First-principles data

Zr₄Nb₂In₃C₃ (space group #15) by r²SCAN → E above hull 0.0 meV/atom, crystal binding energy relative to isolated atoms 6.21 eV/atom, DOS(E_F) 0.41 per eV per atom, γ_band 11.6 mJ/(mol K²), calculated density 7.40 g cm⁻³
ThSn₂ (space group #63) by r²SCAN → E above hull 0.0 meV/atom, crystal binding energy relative to isolated atoms 4.74 eV/atom, DOS(E_F) 0.35 per eV per atom, γ_band 2.49 mJ/(mol K²), calculated density 9.09 g cm⁻³, DFT+SOC formation energy -0.591 eV/atom
Ta₄FeP (space group #124) by r²SCAN → E above hull 148 meV/atom, crystal binding energy relative to isolated atoms 7.02 eV/atom, DOS(E_F) 0.46 per eV per atom, γ_band 6.48 mJ/(mol K²), calculated density 14.37 g cm⁻³, DFT+SOC formation energy -0.388 eV/atom [lab value: density = 14.45 g/cm³ (Nb4CoSi type, X-ray density, X-ray diffraction)]
KH₂C₁₀O₈S₄ (space group #2) by r²SCAN → E above hull 212 meV/atom, crystal binding energy relative to isolated atoms 5.26 eV/atom, DOS(E_F) 0.10 per eV per atom, γ_band 6.0 mJ/(mol K²), calculated density 2.00 g cm⁻³
Sr3Rh3P (space group C2/m) by r²SCAN → E above hull 35 meV/atom, crystal binding energy relative to isolated atoms 4.18 eV/atom, DOS(E_F) 0.47 per eV per atom, γ_band 7.84 mJ/(mol K²), calculated density 5.85 g cm⁻³
VCuGaAl (space group #47) by r²SCAN → E above hull 25 meV/atom, crystal binding energy relative to isolated atoms 4.01 eV/atom, DOS(E_F) 0.29 per eV per atom, γ_band 2.72 mJ/(mol K²), calculated density 6.57 g cm⁻³
Ti₂CBi (space group #194) by r²SCAN → E above hull 61 meV/atom, crystal binding energy relative to isolated atoms 5.43 eV/atom, DOS(E_F) 0.75 per eV per atom, γ_band 7.04 mJ/(mol K²), calculated density 8.27 g cm⁻³, DFT+SOC formation energy -0.593 eV/atom
Ni2PdAsTe (space group P21/m) by r²SCAN → E above hull 29 meV/atom, crystal binding energy relative to isolated atoms 3.99 eV/atom, DOS(E_F) 0.56 per eV per atom, γ_band 6.60 mJ/(mol K²), calculated density 8.42 g cm⁻³, DFT+SOC formation energy -0.274 eV/atom